Au₂Pd₉Nb (P4/mmm)
functional: DFT-r2SCAN
CIELAB lightness L*: 82
CIELAB a*: 3
yellowness (b*): 3
CIELAB chroma C*: 4